crystal, symmetry, theory, result
Ba2SrSc, P4mm, DFT-PBEsol, volume of the unit cell 179.9 Å³; number of formula units Z 1
SrCd2As2, P-3m1, DFT (LDA), cell volume V (5 atoms) 120.4 Å³; volume per atom 24.09 Å³
monoclinic GaAl3Se4TeS, Pm, DFT-HSE06, cell volume V 564.3 Å³; number of formula units Z 2; volume per atom 28.22 Å³
cubic SnIrMnU, F-43m, DFT-r2SCAN, volume of the unit cell 309.4 Å³; number of formula units Z 4; volume per atom 19.34 Å³
tetragonal CuNiHf4, P4/mmm, DFT-HSE06, cell volume (Z = 1) 110.7 Å³
rhombohedral La2Ge2Se, R-3m, DFT (LDA), "unit cell volume (hexagonal axes, 15 atoms) 366.0 Å³; volume per atom 24.40 Å³"
orthorhombic TaLi2O3, Ama2, DFT-r2SCAN, conventional cell volume 1325 Å³; number of formula units Z 24
orthorhombic OsFeNbTaSb2, Pmm2, DFT-r2SCAN, cell volume V 111.7 Å³; number of atoms in the cell 6
tetragonal Ru8Sr7O24, P4/mmm, DFT-r2SCAN, conventional cell volume (39 atoms) 478.1 Å³
triclinic Mo6NiSe8, P1, DFT-r2SCAN, cell volume V 312.9 Å³; number of formula units Z 1
orthorhombic Ni4LuSrO7, Cmc2_1, PBE+U, conventional cell volume 683.3 Å³; number of formula units Z 4; volume per atom 13.14 Å³
rock-salt SnTe, Fm-3m, PET-MAD-S 1.6 (machine-learned potential), cell volume V 260.5 Å³; number of atoms in the cell 8; volume per atom 32.56 Å³
rhombohedral Y8CN3, R-3m, r²SCAN+rVV10, volume of the unit cell (hexagonal axes) 770.0 Å³; number of formula units Z 3
monoclinic ZnBe2Se3, Cc, PET-OMAD-S+D3(BJ) (machine-learned potential), unit-cell volume (Z = 4) 430.7 Å³
orthorhombic HfY2O5, Cmcm, DFT-r2SCAN, cell volume V (Z = 4) 495.7 Å³
cubic CdZn3Te4, P-43m, Stillinger-Weber (force field), volume of the unit cell 237.5 Å³; number of atoms in the cell 8
CoIn2, Fm-3m, DFT-PBEsol, conventional cell volume 227.9 Å³; number of atoms in the cell 12; volume per atom 18.99 Å³
monoclinic V10K5O27F, Pm, DFT-r2SCAN, unit cell volume (Z = 1) 663.9 Å³
cubic RuGe, F-43m, DFT-PBE, conventional cell volume (8 atoms) 165.7 Å³; volume per atom 20.72 Å³
rhombohedral NbV4N5, R-3m, DFT-PBEsol, cell volume (hexagonal axes) 266.4 Å³; number of formula units Z 3; volume per atom 8.878 Å³
AlB2-type titanium diboride, P6/mmm, DFT-PBE, cell volume 25.70 Å³; number of formula units Z 1
trigonal InSiS3, P-31m, r²SCAN+rVV10, unit cell volume 218.5 Å³; number of formula units Z 2
Sr2Sb, I4/mmm, r²SCAN+rVV10, conventional cell volume (12 atoms) 445.1 Å³
tetragonal Sn2Ag2Pr, I4/mmm, r²SCAN+rVV10, unit-cell volume (10 atoms) 238.2 Å³; volume per atom 23.82 Å³